Simulation summary

Calculations on Y3MgRuIr2Zn2 [#38] with DFT (r2SCAN) yield a single-crystal elastic constant C44 of 40.5 GPa, a single-crystal elastic constant C55 of 55.6 GPa and a single-crystal elastic constant C66 of 58.6 GPa. With DFT (r2SCAN), we obtain for Y6CP2Te3 [#12] a single-crystal elastic constant C46 of 16.2 GPa. Calculations on Ca4ZrTa3N8 [#166] with DFT (r2SCAN) yield a single-crystal elastic constant C11 of 425 GPa, a single-crystal elastic constant C12 of 96.8 GPa, a single-crystal elastic constant C13 of 99.7 GPa, a single-crystal elastic constant C33 of 393 GPa, a single-crystal elastic constant C44 of 144 GPa and a single-crystal elastic constant C14 of -16.6 GPa. With DFT (r2SCAN), we obtain for LuBiO4 [#14] (remark: elastically unstable) a single-crystal elastic constant C11 of 185 GPa, a single-crystal elastic constant C12 of 61.1 GPa, a single-crystal elastic constant C13 of 55.8 GPa, a single-crystal elastic constant C22 of 254 GPa, a single-crystal elastic constant C23 of 64.4 GPa and a single-crystal elastic constant C33 of 227 GPa. Calculations on Ca2Ir2In3Ga [#8] with DFT (r2SCAN) yield a single-crystal elastic constant C46 of 2.2 GPa. With DFT (r2SCAN), we obtain for BaLu2O4 [#62] a single-crystal elastic constant C11 of 217 GPa, a single-crystal elastic constant C12 of 72.2 GPa, a single-crystal elastic constant C13 of 90.0 GPa, a single-crystal elastic constant C22 of 280 GPa, a single-crystal elastic constant C23 of 89.0 GPa and a single-crystal elastic constant C33 of 222 GPa. With r2SCAN+U, we obtain for Co2As2O7 [#8] a single-crystal elastic constant C44 of 65.2 GPa, a single-crystal elastic constant C55 of 47.1 GPa, a single-crystal elastic constant C66 of 28.1 GPa, a single-crystal elastic constant C15 of 23.3 GPa, a single-crystal elastic constant C25 of 16.6 GPa and a single-crystal elastic constant C35 of 7.5 GPa. Calculations on SbP3O9 [#9] with DFT (r2SCAN) yield a single-crystal elastic constant C11 of 83.1 GPa, a single-crystal elastic constant C12 of 24.1 GPa, a single-crystal elastic constant C13 of 29.9 GPa, a single-crystal elastic constant C22 of 55.6 GPa, a single-crystal elastic constant C23 of 36.7 GPa and a single-crystal elastic constant C33 of 91.2 GPa. Calculations on V3Ir2Pt [#123] with DFT (r2SCAN) yield a single-crystal elastic constant C11 of 504 GPa, a single-crystal elastic constant C12 of 85.3 GPa, a single-crystal elastic constant C13 of 196 GPa, a single-crystal elastic constant C33 of 435 GPa, a single-crystal elastic constant C44 of 157 GPa and a single-crystal elastic constant C66 of 67.0 GPa. Calculations on MnPd10 [#12] with DFT (r2SCAN) yield a single-crystal elastic constant C44 of 89.0 GPa, a single-crystal elastic constant C55 of 43.5 GPa, a single-crystal elastic constant C66 of 88.3 GPa, a single-crystal elastic constant C15 of -15.3 GPa, a single-crystal elastic constant C25 of 0.4 GPa and a single-crystal elastic constant C35 of 15.8 GPa. With DFT (r2SCAN), we obtain for ScSbO4 [#109] a single-crystal elastic constant C11 of 415 GPa, a single-crystal elastic constant C12 of 4.7 GPa, a single-crystal elastic constant C13 of 127 GPa, a single-crystal elastic constant C33 of 396 GPa, a single-crystal elastic constant C44 of 101 GPa and a single-crystal elastic constant C66 of 33.5 GPa. With DFT (r2SCAN), we obtain for LuMoO4Br [#2] a single-crystal elastic constant C44 of 17.7 GPa, a single-crystal elastic constant C55 of 28.3 GPa, a single-crystal elastic constant C66 of 20.5 GPa, a single-crystal elastic constant C14 of 2.0 GPa, a single-crystal elastic constant C15 of 5.1 GPa and a single-crystal elastic constant C16 of 3.3 GPa. With DFT (r2SCAN), we obtain for DyRh3C [#221] a single-crystal elastic constant C11 of 332 GPa, a single-crystal elastic constant C12 of 159 GPa and a single-crystal elastic constant C44 of 81.2 GPa. Calculations on tetragonal Sr2NiMoO6 with r2SCAN+U yield a single-crystal elastic constant C16 of -2.5 GPa. With DFT (r2SCAN), we obtain for Ba2Rh5Ga4 [#69] a single-crystal elastic constant C44 of 45.3 GPa, a single-crystal elastic constant C55 of 52.3 GPa and a single-crystal elastic constant C66 of 41.1 GPa. Calculations on Mo5C2 [#15] with DFT (r2SCAN) yield a single-crystal elastic constant C46 of -9.8 GPa. With DFT (r2SCAN), we obtain for RhPtAl [#62] a single-crystal elastic constant C11 of 338 GPa, a single-crystal elastic constant C12 of 163 GPa, a single-crystal elastic constant C13 of 153 GPa, a single-crystal elastic constant C22 of 338 GPa, a single-crystal elastic constant C23 of 194 GPa and a single-crystal elastic constant C33 of 345 GPa. With DFT (r2SCAN), we obtain for Y4IrCu3 [#25] a single-crystal elastic constant C44 of 34.7 GPa, a single-crystal elastic constant C55 of 21.4 GPa and a single-crystal elastic constant C66 of 33.1 GPa. Calculations on C11H10F2O2 [#2] with r2SCAN+rVV10 yield a single-crystal elastic constant C11 of 19.4 GPa, a single-crystal elastic constant C12 of 10.6 GPa, a single-crystal elastic constant C13 of 12.0 GPa, a single-crystal elastic constant C22 of 19.3 GPa, a single-crystal elastic constant C23 of 11.7 GPa and a single-crystal elastic constant C33 of 14.3 GPa. Calculations on NiMn2V3(PO4)6 [#146] with r2SCAN+U yield a single-crystal elastic constant C11 of 229 GPa, a single-crystal elastic constant C12 of 95.2 GPa, a single-crystal elastic constant C13 of 90.6 GPa, a single-crystal elastic constant C33 of 211 GPa, a single-crystal elastic constant C44 of 45.0 GPa and a single-crystal elastic constant C14 of -1.8 GPa. Calculations on Sr3AgIn3 [#12] with DFT (r2SCAN) yield a single-crystal elastic constant C44 of 23.8 GPa, a single-crystal elastic constant C55 of 19.5 GPa, a single-crystal elastic constant C66 of 10.6 GPa, a single-crystal elastic constant C15 of -2.8 GPa, a single-crystal elastic constant C25 of 4.1 GPa and a single-crystal elastic constant C35 of -3.8 GPa. Calculations on CuNiFe4O8 [C2/m] with r2SCAN+U yield a single-crystal elastic constant C46 of 14.4 GPa. Calculations on C16H15NO [#1] with r2SCAN+rVV10 yield a single-crystal elastic constant C11 of 11.3 GPa, a single-crystal elastic constant C12 of 7.4 GPa, a single-crystal elastic constant C13 of 11.4 GPa, a single-crystal elastic constant C22 of 28.4 GPa, a single-crystal elastic constant C23 of 5.1 GPa and a single-crystal elastic constant C33 of 20.2 GPa. Calculations on ScZr2Au [P4mm] with DFT (r2SCAN) yield a single-crystal elastic constant C11 of 160 GPa, a single-crystal elastic constant C12 of 47.0 GPa, a single-crystal elastic constant C13 of 82.9 GPa, a single-crystal elastic constant C33 of 122 GPa, a single-crystal elastic constant C44 of 60.5 GPa and a single-crystal elastic constant C66 of 33.3 GPa.